Simulation summary

Cs3Ag2I (P4/mmm, tetragonal); HSE06; unit cell volume (Z = 1) 294.0 Å³
Li3Lu3Se5S (Cm, monoclinic); PET-MAD-S 1.6 (machine-learned potential); unit cell volume 517.5 Å³; number of formula units Z 2; volume per atom 21.56 Å³